First-principles data

InBeN (P4/nmm) | r2SCAN+rVV10 | magnetic moment: 0.0 μB/atom